| compound | symmetry | expt. | method | remark | E_f [eV atom⁻¹] |
|---|---|---|---|---|---|
| ordered CsHg₀.₅Zn₀.₅Cl₃ | Fm3̄m | - | r²SCAN+rVV10 | - | -1.7 |
| K2MnBr2F4 | C2/m | - | r²SCAN+U | - | -2.4 |
| Ta2Os3Si | P63/mmc | - | DFT-r2SCAN | - | -0.3 |
| LuBr₂ | P6₃/mmc | - | DFT-PBE | - | -1.5 |
| Fe₂N₂H₆Se₃ | R32 | - | DFT-r2SCAN | - | -0.4 |
| Cs₃Br₂Cl | P3̄m1 | - | DFT (LDA) | - | -2.1 |
| GdK₃F₆ | P2₁/m | - | r²SCAN+rVV10 | - | -3.6 |
| ordered InP₀.₇₅As₀.₂₅ | P4̄m2 | - | DFT-PBEsol | - | -0.2 |
| TiO(OH)₂ (titanyl hydroxide) | Amm2 | - | r²SCAN+D4 | - | -2.2 |
| V₃ScKO₅ | Pm | - | DFT-HSE06 | - | -2.6 |
| Hf₂Si (dihafnium silicide) | I4/mcm | formation enthalpy -188.3 kJ/mol, or -0.6505 eV/atom | LDA+SOC | doubtful: it includes the strain energy of another functional's geometry | -0.8 |
| AlW₂N | P6₃/mmc | - | DFT-PBE | doubtful: it includes the strain energy of another functional's geometry | -0.1 |
| MoTa₂S₆ | P6̄2m | - | DFT-r2SCAN | - | -1.1 |
| ReHfKO₆ | Ima2 | - | DFT-r2SCAN | - | -2.5 |
| GaAgI₄ | Pmn2₁ | - | r²SCAN+rVV10 | - | -0.5 |
| rock-salt hafnium mononitride | - | formation enthalpy -88.2 kcal/mol, or -1.91 eV/atom (B1, 298 K) | AM05 | - | -2.1 |